DFT results

amorphous O0.6667Zr0.1667Si0.1667, O-site H, mean over sites, Fermi level at the valence band's top, against H2 molecules and O2 molecules | hybrid DFT (HSE06) (remark: this method failed its lab check; a learned potential made the glass; the carrier often lies away from the defect) | E_form for charge state 0: 5.67 eV | E_form for charge state -1: 10.21 eV
rock-salt sodium hydride, Schottky defect | RPA+ on HSE06's orbitals | E_f (infinitely separated, fully charged defects): 1.96 eV
amorphous O0.4545Hf0.1818Si0.1818N0.1818, Hf-site Mo, mean over sites, Fermi level at the valence band's top, against bcc Mo and hcp Hf | DFT (r2SCAN) (remark: the same calculation in HSE06 failed its lab check in oxides; a learned potential made the glass) | E_form for charge state +2: 3.63 eV | E_form for charge state +1: 4.27 eV | E_form for charge state 0: 5.60 eV | E_form for charge state -1: 7.84 eV
amorphous O0.5714In0.1429Ga0.1429Zn0.1429, In-site Re, mean over sites, Fermi level at the valence band's top, against hcp Re and tetragonal In | DFT (r2SCAN) (remark: the same calculation in HSE06 failed its lab check; a learned potential made the glass; only 1 of 6 sites gave a value) | E_form for charge state -1: 5.29 eV
amorphous O0.6364Zr0.1818Al0.1818, O-site Cl, mean over sites, Fermi level at the valence band's top, against Cl2 molecules and O2 molecules | hybrid DFT (HSE06) (remark: this method failed its lab check; a learned potential made the glass; the carrier often lies away from the defect) | E_form for charge state 0: 4.44 eV | E_form for charge state -1: 8.86 eV
amorphous O0.6La0.2Al0.2, Al-site B, mean over sites, Fermi level at the valence band's top, against α-rhombohedral B and fcc Al | DFT (r2SCAN) (remark: the same calculation in HSE06 failed its lab check; a learned potential made the glass) | E_form for charge state +1: 1.35 eV | E_form for charge state 0: 1.38 eV | E_form for charge state -1: 5.49 eV
amorphous O0.6667Hf0.3333, Hf-site Sr, mean over sites, Fermi level at the valence band's top, against fcc Sr and hcp Hf | DFT (r2SCAN) (remark: the same calculation in HSE06 failed its lab check; a learned potential made the glass) | E_form for charge state 0: 5.79 eV | E_form for charge state -1: 6.94 eV | E_form for charge state -2: 7.45 eV
amorphous Si–N (42.9 at.% Si and 57.1 at.% N), Si-on-N antisite, mean over sites, Fermi level at the valence band's top, against Si and N2 molecules | DFT (r2SCAN) (remark: the same calculation in HSE06 failed its lab check in oxides; a learned potential made the glass; a lower structure may be missing) | E_form for charge state +2: 4.29 eV | E_form for charge state +1: 4.30 eV | E_form for charge state 0: 5.97 eV | E_form for charge state -1: 7.44 eV
amorphous Y2O3, O vacancy, mean over sites, Fermi level at the valence band's top, against O2 molecules | DFT (r2SCAN) (remark: the same calculation in HSE06 failed its lab check; a learned potential made the glass) | E_form for charge state +2: -0.15 eV | E_form for charge state +1: 3.04 eV | E_form for charge state -1: 10.51 eV | E_form for charge state -2: 14.65 eV